DFT results

Formula; Symmetry; Case; Theory; Remark; Result
YSc3Fe; Pm-3m, No. 221; -; r²SCAN; -; "molecular-field ordering temperature 193 K; Weiss temperature θ_W 193 K"
Sc3TaMn8; P1, No. 1; -; r²SCAN; -; DOS at the Fermi level 0.76 per eV per atom
Bi7Ta3O18; P1, No. 1; Sn on the Bi site, site 1a at 0.9 0.7 0.41, in the growth that favours it most; r²SCAN with HSE06 band edges; -; "E_form at the VBM (q = +1) 0.05 eV; E_form at the VBM (q = 0) 2.03 eV; E_form at the VBM (q = -1) 3.38 eV"
Mo0.65Pt0.35S2; R3m; random alloy; r²SCAN+rVV10; The cell didn't keep the structure that is given, since its atoms moved up to 1.4 Å from their sites, so its values are those of a distorted form; formation energy from the elements -0.60 eV per atom
V5B6; Cmmm; -; r²SCAN; -; "modulus of elasticity in shear 249 GPa; Young modulus 581 GPa; lateral contraction ratio ν 0.17; D_calc 5.59 g/cm^3; B 290 GPa; universal anisotropic index 0.10"
KNa2CrBr6; R3, No. 146; -; r²SCAN+U+rVV10; -; "energy above the convex hull 54 meV atom⁻¹; D_calc 3.48 g/cm^3"
RbY(TeO3)2; Pnma, No. 62; on the r2SCAN structure; CAM-B3LYP; -; calculated bandgap energy 7.29 eV
Ba4PdTi2O10; Cmce; at 300 K; r²SCAN; -; "upper cut-off frequency enclosing 50% of the integrated spectral thermal conductivity κ(ω) for 100 nm grains 70 1/cm; upper cut-off frequency enclosing 90% of the integrated spectral thermal conductivity κ(ω) for 100 nm grains 378 1/cm"
NpBi3; Pm-3m; -; r²SCAN; -; cell volume per atom 30.3 Å^3/atom
Ba2SnP2; P21/c, No. 14; -; r²SCAN+rVV10; -; "mean Ba Bader volume 28.3 Å3; mean Sn Bader volume 27.7 Å3; mean P Bader volume 36.5 Å3"
Rb2ZnSnBr6; R-3, No. 148; -; r²SCAN+rVV10; -; "mean Rb Bader volume 30.2 Å3; mean Zn Bader volume 11.6 Å3; mean Sn Bader volume 22.1 Å3; mean Br Bader volume 38.2 Å3"
RbIO4; I41/a; -; r²SCAN; -; "electron mass m* in the basal (ab) plane 0.82 m₀; electron effective mass along [001] 0.74 m₀"
CaPd2Zn; R-3m, No. 166; -; r²SCAN; -; "plasma frequency ω_p 5.85 eV; square root of the mean-square Fermi velocity 8.37 ×10⁵ m/s; electrical resistivity times electron MFP 12.8 ×10⁻¹⁶ Ω m²; minimum plasma energy ħω_p 4.46 eV; largest intraband plasma frequency 6.43 eV; product of bulk resistivity and mean free path (ρ_0λ) along the optimal axis 10.6 ×10⁻¹⁶ Ω m²"
Y6Zn2Bi; Immm, No. 71; -; r²SCAN; -; "bismuth 6p occupation number per atom 3.8; centroid of the occupied Bi 6p PDOS (E_F = 0) -3.16 eV"
Cu9Ga2Ge; P4/mmm; -; r²SCAN; -; "CIELAB lightness 89; CIE a* -2; b* 15; chroma in the CIE L*a*b* colour space 15"
CaMoN3; C2/m; -; HSE06; -; calculated bandgap energy 1.75 eV
C10H10BCl2F4Mo; Pmmn, No. 59; -; r²SCAN+rVV10; -; "modulus of the boron nuclear quadrupole coupling e²Qq/h 0.049 MHz; highest NQR transition frequency for B 0.027 MHz; main component V_zz of the EFG tensor at Cl 18.6 ×10²¹ V/m²; Cl-site field-gradient asymmetry parameter 0.24; modulus of the chlorine nuclear quadrupole coupling e²Qq/h 36.8 MHz; highest NQR transition frequency for Cl 18.6 MHz"
Li3PbF7; Cm, No. 8; -; r²SCAN; -; "conduction-band density-of-states effective mass 1.0 m₀; effective density of states for electrons at T = 300 K 2.5e+19 cm^-3; hole effective mass 4.1 m₀; m*_DOS,h 6.4 m₀; 300 K effective density of valence-band states N_V 4e+20 cm^-3; E(VB) − E(VB−1) 0.27 eV"
Ba2CaAl2As4; C2/m, No. 12; K on the Ba site, in the growth that favours it most; r²SCAN+rVV10 with HSE06 band edges; -; "E_form at the VBM (q = 0) 0.32 eV; E_form at the VBM (q = -1) 0.36 eV"
LaZn11Ga; C2/m, No. 12; -; r²SCAN; -; bulk modulus B_0 86 GPa
Ca2ZnGe2O7; P-421m, No. 113; -; r²SCAN; -; "B/G 4.81; v_l 5.25 km/s; v_t 2.12 km/s; mean sound velocity v_m 2.40 km/s; characteristic Debye temperature Θ 299 K; lower limit of lattice thermal conductivity 0.93 W m-1 K-1"
Cu4PbP10; R3m, No. 160; -; r²SCAN; -; bulk modulus B_0 79 GPa
BaMnOsO6; P312, No. 149; spins parallel; GGA-PBEsol; -; largest atomic spin magnetic moment 2.365 μB
Ba2Au4Ga3Sb; P-4m2; -; r²SCAN; -; "ε_2^inter(3 eV) 7.9; ε_2^inter(5 eV) 6.5"
2H beta-CuCNS; -; I on the S site, 1 in 8; PBEsol+SOC; -; "net magnetic moment of the simulation cell (spin only) 0.972 μB; largest atomic spin magnetic moment 0.346 μB; maximum absolute local orbital moment 0.007 μB"
LiBa2Mg2Al5N8; P-1, No. 2; (01-1) surface; HSE06, as a correction to r²SCAN; about 1.1 eV more on a face of like energy; "depth of the HSE06 conduction band minimum below the vacuum level -0.52 eV; ionization energy of the lowest-energy surface (HSE06) 2.78 eV"
KZnSbTe3; P21/m, No. 11; -; r²SCAN+rVV10; -; "mean net atomic charge of K from Bader analysis 0.81 e; mean net atomic charge of Zn from Bader analysis 0.56 e; mean net atomic charge of Sb from Bader analysis 0.71 e; mean net atomic charge of Te from Bader analysis -0.69 e"
LiTi3Nb(PO4)6; R3, No. 146; -; r²SCAN; -; "energy above the convex hull 9 meV atom⁻¹; E_coh 5.89 eV per atom; D_calc 2.95 g/cm^3"
C22H24O8; P-1; -; r²SCAN+rVV10; -; "minimum H–O interatomic distance 1.01 Å; minimum C–H interatomic distance 1.08 Å; minimum C–O interatomic distance 1.23 Å; C–C nearest-neighbor distance 1.39 Å"
InRu2O6; P42/mnm, No. 136; double counting: following, bands: r2scan, kelvin: 600; r²SCAN+DMFT at 600 K, paramagnetic; -; "band gap of the paramagnetic state from DMFT 0.0 eV; long-time μ_loc (DMFT) 0.89 μB; equal-time local moment from DMFT 1.83 μB"
amorphous P13S63Se24; -; -; r²SCAN+rVV10; a learned potential made the glass; "average BEC of P 2.09 e; average BEC of S -0.43 e; average BEC of Se 0.04 e"
4H-SiC; P63mc; Cl on C's site next to Ti on Si's site; HSE06; -; "spin magnetic moment in the +3 charge state 0 μB; spin magnetic moment in the +2 charge state 1 μB"